{"formula": "Cr6B", "sg": "Cmcm", "xc": "r²SCAN", "volume of the unit cell [Å³]": 1616, "number of atoms in the cell": 140}
{"formula": "LiTlS", "sg": "P3m1", "xc": "LDA", "volume of the unit cell (Z = 1) [Å³]": 64.21}
{"formula": "ordered CdS0.5Te0.5", "sg": "P3m1", "xc": "LDA", "volume of the unit cell (4 atoms) [Å³]": 113.5}
{"formula": "TaSn", "sg": "P2_13", "xc": "r²SCAN", "volume of the unit cell (8 atoms) [Å³]": 159.1}
{"formula": "ZnNi2O4", "sg": "Cm", "xc": "r2SCAN+U", "volume of the unit cell [Å³]": 831.6, "number of formula units Z": 12, "volume per atom [Å³]": 9.900}
{"formula": "NaAg2AlF6", "sg": "P21/c", "xc": "r2SCAN+rVV10", "volume of the unit cell (Z = 2) [Å³]": 242.6, "volume per atom [Å³]": 12.13}
{"formula": "ordered Cd0.2Hg0.8S", "sg": "P3m1", "xc": "Stillinger-Weber (force field)", "volume of the unit cell (20 atoms) [Å³]": 501.5}
{"formula": "BaRh2Ge2As4", "sg": "P1", "xc": "r²SCAN", "volume of the unit cell (72 atoms) [Å³]": 1592}